Computed values

[r2SCAN meta-GGA] monoclinic Hf1 Na2 S6 Y2 (space group C2/m, monoclinic): mean atoms-in-molecules (AIM) charge on Na = 0.87 e, mean atoms-in-molecules (AIM) charge on Y = 2.03 e, mean atoms-in-molecules (AIM) charge on Hf = 2.29 e, mean atoms-in-molecules (AIM) charge on S = -1.35 e
[DFT (PBEsol)] rhombohedral F6 Ni1 Zr1 (space group R-3, rhombohedral): C44 = 16.81 GPa, largest local magnetic moment (spin contribution) = 1.710 μ_B, Poisson's ratio ν_H in the Hill approximation = -0.153, v_L (polycrystal) = 3.003 km/s, polycrystalline transverse sound velocity = 2.260 km/s, Θ_D (elastic) = 290.0 K
[r2SCAN shifted to the HSE06 gap] monoclinic As1 Li1 O5 Sn1 (space group C2/c, monoclinic): direct absorption onset at α = 1 μm⁻¹ = 4.65 eV, calculated offset of the absorption onset above the band gap = 0.52 eV, direct absorption onset at α = 10 μm⁻¹ = 5.79 eV, direct-transition absorption coefficient α(589 nm) = 0.00 per μm, maximum theoretical PV efficiency for a 0.5-micrometer-thick absorber (direct absorption only) = 0.0 %
[SevenNet-l3i5 (machine-learned potential)] Sc2AuCd (space group P4/mmm): C44 = 30.54 GPa, frequency of the highest optical mode at Γ in the computed cell = 208.8 cm^-1, Poisson's ratio ν_H in the Hill approximation = 0.370, v_L (polycrystal) = 3.641 km/s, polycrystalline transverse sound velocity = 1.652 km/s, Θ_D (elastic) = 199.5 K